Simulation summary

At the DFT-r2SCAN level, YAsO(100) [#44] (9.8 Å film) (remark: doubtful: the cell's symmetry or starting geometry may have kept it from a lower structure) shows a surface energy per unit area of 1.01 J/m2. At the DFT-r2SCAN level, the (100) surface of Pr(HF)(BF4)2F [P21/m] (ending in F (out of F3B) over F, B (out of FB), 2 F, F (out of FB), F2B (out of F3B) and Pr) shows a surface energy per unit area of 0.40 J/m2. According to DFT-r2SCAN, Y2B3C2(001) [#65] (half a plane of Y termination above B3C2) has a surface energy per unit area of 2.09 J/m2. At the r²SCAN+rVV10 level, the (011) surface of AgBiO2 [Pca21] shows a surface energy per unit area of 0.71 J/m2. At the DFT-r2SCAN level, Sr5Ir6O18(111) [#204] (remark: perhaps lowered by a distortion) shows a surface energy per unit area of 1.03 J/m2. According to DFT-r2SCAN, FeSi-type ruthenium monosilicide(210) [#198] has a surface energy per unit area of 2.46 J/m2. At the DFT-r2SCAN level, Hf4C2O(101) [#12] shows a surface energy per unit area of 2.07 J/m2. According to r²SCAN+rVV10, PbLa2S4(100) [#122] has a surface energy per unit area of 0.67 J/m2. At the DFT-r2SCAN level, the (120) surface of Co4Ni [I4/m] shows a surface energy per unit area of 2.60 J/m2. At the DFT-r2SCAN level, ZrTa3B4(001) [#25] shows a surface energy per unit area of 2.80 J/m2. At the optB88-vdW level, V5Mo(100) [#12] (11.0 Å film) (remark: doubtful: it includes the strain energy of another functional's geometry) shows a surface energy per unit area of 2.87 J/m2. At the r²SCAN+rVV10 level, the (110) surface of PdIn2 [Fm-3m] shows a surface energy per unit area of 1.11 J/m2.